{"compound": "AgZnGaSe3", "space_group": "No. 8", "method": "r2SCAN+D3(BJ)-ATM", "unit cell volume (12 atoms) [Å³]": 286.4, "volume per atom [Å³]": 23.87}
{"compound": "MgIn2N2", "space_group": "R-3m", "method": "PBE", "cell volume (hexagonal axes) [Å³]": 224.5, "number of formula units Z": 3}
{"compound": "SrZnSi", "space_group": "No. 194", "method": "r²SCAN", "unit-cell volume (Z = 2) [Å³]": 143.0}
{"compound": "Zr5GaBi3", "space_group": "P63/mcm", "method": "r²SCAN", "unit cell volume (18 atoms) [Å³]": 401.0}
{"compound": "SrCa4Au2", "space_group": "No. 11", "method": "r²SCAN", "conventional cell volume [Å³]": 458.1, "number of atoms in the cell": 14}
{"compound": "BiSnSe2Br", "space_group": "No. 12", "method": "r2SCAN+rVV10", "volume of the unit cell (20 atoms) [Å³]": 599.4}
{"compound": "ordered Hf0.5Zr0.5O2", "space_group": "No. 115", "method": "PBEsol", "unit-cell volume [Å³]": 65.80, "number of atoms in the cell": 6, "volume per atom [Å³]": 10.97}
{"compound": "CaIrGa3", "space_group": "No. 107", "method": "r²SCAN", "unit-cell volume (Z = 2) [Å³]": 192.5}
{"compound": "CsNaCd2I6", "space_group": "No. 5", "method": "HSE06", "unit-cell volume [Å³]": 1052, "number of formula units Z": 2}
{"compound": "Zn2(Se2O4)(SeO3)", "space_group": "No. 8", "method": "r2SCAN+rVV10", "cell volume V [Å³]": 395.0, "number of atoms in the cell": 24}
{"compound": "Li2VO3", "space_group": "C2/m", "method": "r²SCAN", "unit cell volume (24 atoms) [Å³]": 203.8}
{"compound": "K2AgAuBr6", "space_group": "P21/c", "method": "r2SCAN+rVV10", "cell volume [Å³]": 616.0, "number of formula units Z": 2, "volume per atom [Å³]": 30.80}
{"compound": "Rh5Pt2", "space_group": "No. 12", "method": "r²SCAN", "unit cell volume (14 atoms) [Å³]": 198.2}
{"compound": "Mn2F5", "space_group": "C2/c", "method": "PBE+U", "unit cell volume [Å³]": 524.4, "number of atoms in the cell": 28}
{"compound": "SrGaTaO5", "space_group": "No. 15", "method": "r²SCAN", "volume of the conventional unit cell (32 atoms) [Å³]": 436.5, "volume per atom [Å³]": 13.64}
{"compound": "SnIn2", "space_group": "No. 225", "method": "PBEsol", "volume of the unit cell [Å³]": 359.8, "number of atoms in the cell": 12, "volume per atom [Å³]": 29.98}
{"compound": "zincblende magnesium telluride", "method": "PET-OMat-S (machine-learned potential)", "unit cell volume [Å³]": 276.3, "number of atoms in the cell": 8}
{"compound": "AsP3Se6", "space_group": "Cm", "method": "HSE06+D3", "unit cell volume (20 atoms) [Å³]": 461.4}
{"compound": "RuMoGeSi3", "space_group": "No. 99", "method": "PET-OMat-S (machine-learned potential)", "cell volume [Å³]": 83.53, "number of formula units Z": 1}
{"compound": "ordered GaAs0.2Sb0.8", "space_group": "No. 44", "method": "PBE", "cell volume V (20 atoms) [Å³]": 574.0, "volume per atom [Å³]": 28.70}
{"compound": "Ca2ReO4", "space_group": "No. 139", "method": "MACE-MPA-0 (machine-learned potential)", "unit cell volume [Å³]": 184.5, "number of formula units Z": 2}
{"compound": "ordered Ga1.5Al0.5O3", "space_group": "No. 146", "method": "PBE", "cell volume (hexagonal axes, 30 atoms) [Å³]": 292.4}
{"compound": "NdAgBi2", "space_group": "No. 129", "method": "r2SCAN+rVV10", "unit cell volume (8 atoms) [Å³]": 217.1}
{"compound": "ε-indium(II) selenide", "method": "r2SCAN+rVV10", "unit-cell volume (8 atoms) [Å³]": 235.5}